PtTiF7 in C2/c | HSE06+D3 | total spin moment per formula unit 0.00 μB
TbCu2Al3 in P6/mmm | r²SCAN (remark: 4f moments left out) | total spin moment per formula unit 0.00 μB
monoclinic Y₄ThN₅ in C2/m | r²SCAN | total spin moment per formula unit 0.00 μB
monoclinic La₂Mn₂C₃ in C2/m | r²SCAN | total spin moment per formula unit 0.00 μB